DFT results

[r2SCAN meta-GGA] Ti5NiN in P4/mmm, No. 123: unit cell volume = 207.5 Å³, number of atoms in the cell = 14, volume per atom = 14.82 Å³
[r²SCAN+rVV10] C10H12CuN6S2 in P21/c: unit cell volume (Z = 2) = 658.4 Å³
[r2SCAN meta-GGA] BaSr2Al in P4/mmm, No. 123: unit cell volume = 180.4 Å³, number of atoms in the cell = 4
[DFT (PBEsol)] BaLa2Ga3 in P4/mmm, No. 123: unit cell volume = 164.8 Å³, number of formula units Z = 1
[GFN1-xTB (tight binding)] Cu: unit cell volume = 55.87 Å³, number of atoms in the cell = 4
[r²SCAN+rVV10] CuRuBr6 in C2/m, No. 12: unit cell volume (Z = 2) = 424.4 Å³, volume per atom = 26.52 Å³
[rev-vdW-DF2] 3R-MoSe2 in R3m: unit cell volume (hexagonal axes, Z = 3) = 184.3 Å³
[r²SCAN+rVV10] Li19Ga8C48 in P-3m1, No. 164: unit cell volume (75 atoms) = 762.0 Å³, volume per atom = 10.16 Å³
[HSE06 hybrid DFT] ScAg2SbS4 in P2/m, No. 10: unit cell volume = 163.3 Å³, number of formula units Z = 1
[DFT (PBEsol)] CsTl2InBr4 in P2/m: unit cell volume (8 atoms) = 301.3 Å³
[DFT (PBEsol)] TiPtGeSi in Pm, No. 6: unit cell volume (8 atoms) = 123.7 Å³, volume per atom = 15.46 Å³
[r²SCAN+D3] OsC2O2I2 in C2/c, No. 15: unit cell volume = 657.4 Å³, number of atoms in the cell = 28